DFT results

r²SCAN predicts that HfGa$_{3}$Al$_{2}$ [Cmmm, orthorhombic] has a perceptual lightness L* of 84, a redness (a*) of 2, a b* (CIELAB color) of -3 and a CIELAB chroma C* of 3.
HISS predicts that CuAgZnGeS$_{4}$ [I-4, tetragonal] has a computed lowest direct bandgap of 2.253 eV.
r2SCAN+U gives Zn3Fe2(SeO3)6 [P21/c] an electron density-of-states effective mass of 24 m₀, a CB effective density of states at room temperature of 3e+21 per cm³, a gap to the next-higher conduction band in the same spin channel of 0.00 eV, a hole effective mass of 5.1 m₀, a valence-band density-of-states effective mass of 5.0 m₀ and a N$_{v}$ at room temperature of 2.8e+20 per cm³.
r²SCAN gives Pb$_{2}$ZnNpS$_{5}$ [Cmc2$_{1}$, orthorhombic] a μ_Np of 2.94 μB.
r2SCAN+rVV10 shifted to the HSE06 gap gives SrAg2TeSe [P3m1] a refractive index perpendicular to the c axis at 589 nm of 2.89 and a c-axis refractive index at 589 nm of 2.94.
r²SCAN predicts that Nb3Fe8Ga [P3m1] has a niobium 4d density of states at the Fermi energy per eV per niobium atom of 1.16, an iron 3d density of states at the Fermi energy per eV per iron atom of 0.59, a gallium 4s density of states at the Fermi energy per eV per gallium atom of 0.024 and a gallium 4p density of states at the Fermi energy per eV per gallium atom of 0.25.
r²SCAN predicts that the 119Sn Mössbauer spectrum of Cs$_{4}$Cd$_{2}$PbSn [Amm2, orthorhombic] has a δ(Sn) relative to CaSnO$_{3}$ or SnO$_{2}$ of 2.09 mm/s, a quadrupolar splitting for Sn of 0.45 mm/s, an electric field gradient V$_{zz}$ at Sn of -4.96 ×10²¹ V/m² and a (V$_{xx}$ − V$_{yy}$)/V$_{zz}$ at the Sn site of 0.82.
GGA-PBEsol gives neutral molybdenum on the tantalum site (Mo$_\text{Ta}$) (site 4 of 5) in Ta$_{7}$Mo [Pmmm, orthorhombic] (supercell size: 32 atoms) a density of electronic states g(E) within roughly 0.4 eV on either side of the Fermi level of 1.128 states/eV per atom.
r2SCAN+U predicts that CoFeGe2O6 [C2/c, no. 15] has an rms displacement of Ge along the a axis at 298 K of 0.065 Å, a b-axis RMS displacement of Ge at 298 K of 0.069 Å, a √⟨u_c²⟩ of Ge at 298 K of 0.064 Å, an rms displacement of O along the a axis at 298 K of 0.083 Å, a b-axis RMS displacement of O at 298 K of 0.083 Å and a √⟨u_c²⟩ of O at 298 K of 0.079 Å.
GGA-PBEsol predicts that NaCaIrH$_{6}$ [P4$_{2}$/mmc, tetragonal] has a formation energy of -0.59 eV per atom.
r2SCAN+rVV10 predicts that hafnium oxide (001) (P4$_{2}$/nmc) covered by platinum diphosphide (100) (Pa-3) has a work of interfacial separation of 1.12 J/m2, a minimum atom–atom distance between film and substrate of 1.65 Å and an interfacial dipole shift of 0.855 eV.
r²SCAN gives ZnV2Te2O10 [P-1] an electric field gradient V$_{zz}$ at Zn of -4.01 ×10²¹ V/m², a (V$_{xx}$ − V$_{yy}$)/V$_{zz}$ at the Zn site of 0.59, an abs(C$_{Q}$) for Zn of 11.8 MHz, a maximum zinc nuclear quadrupole resonance (NQR) frequency of 3.35 MHz, an electric field gradient V$_{zz}$ at V of -4.87 ×10²¹ V/m² and a (V$_{xx}$ − V$_{yy}$)/V$_{zz}$ at the V site of 0.56.
r²SCAN predicts that YPd$_{8}$ [I4/mmm, tetragonal] has a volume-normalised absorption cross-section of a small spherical particle in water over 400–700 nm of 19 μm²/μm³ and a volume-normalised absorption cross-section of a small spherical particle in water over 700–1350 nm of 4.6 μm²/μm³.
r²SCAN gives Co$_{3}$Pd$_{3}$Pt$_{2}$ [Cmmm, orthorhombic] a Co spin moment magnitude (with SOC) of 2.24 μB, a Pd spin moment magnitude (with SOC) of 0.30 μB, a Pt spin moment magnitude (with SOC) of 0.42 μB and a total spin moment M$_{spin}$ with spin–orbit coupling (SOC) of 8.07 μB per formula unit.
r²SCAN predicts that double perovskite calcium magnesium tungstate has an incompressibility of 150 GPa.
r²SCAN predicts that Ag$_{6}$Zn$_{2}$In [C2/c, monoclinic] has a ρ × λ (worst axis) of 12.8 ×10⁻¹⁶ Ω m².